## CeGeOZn [#129]
DFT (r2SCAN) results
magnetic moment: 0.00 μB per formula unit

## rhombohedral bismuth ferrite
PBE+U results
magnetic moment per formula unit: 0.00 μB

## P8Sn5Zn2 [#111]
DFT (r2SCAN) results
total spin moment: 0.00 μB/formula unit

## GeIr3La4 [#25]
DFT (r2SCAN) results
magnetic moment: 0.00 μB/formula unit

## manganese titanate (MnTiO3) [#12]
r²SCAN+U results
net moment per formula unit: 0.00 μB

## TiCrPd4 [C2/m]
DFT-LDA results
remark: not the ground state
magnetic moment: 2.37 μB/formula unit

## LiTlCoF6 [P42nm]
r²SCAN+U results
net magnetic moment: 0.00 μB per formula unit

## copper(II) fluoride (CuF2) [#136]
TPSS results
remark: other calculations of this phase find no net moment
magnetic moment per formula unit: 1.00 μB

## Fe7Pd [R-3m]
hybrid DFT (HSE06) results
remark: another spin order may be lower
total spin moment: 21.25 μB per formula unit

## O6Pb2RuTi [#25]
DFT (PBE) results
remark: another spin order may be lower
net magnetic moment: 0.85 μB/formula unit

## MnRh2Sb [I4/mmm]
r²SCAN+rVV10 results
total magnetic moment: 4.48 μB/formula unit

## CrFeNiZn [P4mm]
DFT (PBEsol) results
remark: another spin order may be lower
net magnetisation: 5.97 μB per formula unit

## AgCo4Pd3 [#166]
DFT (PBEsol) results
remark: another spin order may be lower
total spin moment: 7.81 μB per formula unit

## Ge2NdRh2 [#139]
DFT (r2SCAN) results
remark: 4f moments left out
total magnetic moment: 0.00 μB/formula unit

## Ga2O10SbSr2Ta [#13]
DFT (r2SCAN) results
total magnetic moment: 0.00 μB/formula unit

## strontium yttrium tantalate (Sr2YTaO6) [#225]
r²SCANh results
total magnetic moment: 0.00 μB/formula unit

## MoO15Sr5V4 [#12]
PBE+U results
remark: another spin order may be lower
magnetic moment: 6.0 μB per formula unit

## MAX-phase CGaMo2
DFT (PBEsol) results
total magnetic moment: 0.00 μB per formula unit

## CeCr(BO3)2 [R-3]
r²SCAN+U results
net magnetisation: 4.0 μB per formula unit

## Al2GeO5 [Pnnm]
hybrid DFT (HSE06) results
magnetic moment: 0.00 μB per formula unit

## CrHI [#194]
DFT (PBEsol) results
remark: another spin order may be lower
magnetic moment: 4.00 μB per formula unit

## LiMnPd2 [#225]
PBE+D2 results
net magnetisation: 4.51 μB per formula unit

## Cs2PdF5 [P4/mmm]
DFT (r2SCAN) results
magnetic moment: 0.00 μB/formula unit

## Cl5Cu2K2 [#46]
r²SCAN+rVV10 results
total spin moment per formula unit: 0.62 μB